DFT results

| compound | symmetry | case | theory | remark | result |
|---|---|---|---|---|---|
| Nd5AlSe4 | I4/m | - | r2SCAN+rVV10 | - | elongation of the equilibrium shape 1.03; flatness of the equilibrium shape 1; mean surface energy of the equilibrium shape 0.79 J/m²; formation energy of a 5 nm particle -1.612 eV per atom; sphericity of the equilibrium shape 0.83; share of the equilibrium shape on {001} 33.8 % |
| La3CuSiS7 | P63 | copper monovacancy, under the most favorable growth conditions for the defect | r2SCAN with HSE06 band edges | further charges may be stable | formation energy with Fermi level in mid gap -0.01 eV |
| As-doped MoSi2(001)/Si(110) interface (As on Si site) | - | sheet concentration of 0.8×10¹⁴ atoms/cm² | r²SCAN | a nearly equal site gives another shift; an idealized interface; this method failed its lab check | shift of the electron barrier (doped less clean) -0.18 eV |
| Sn3Se3S | P21/m | - | r²SCAN | - | theoretical band gap 1.03 eV |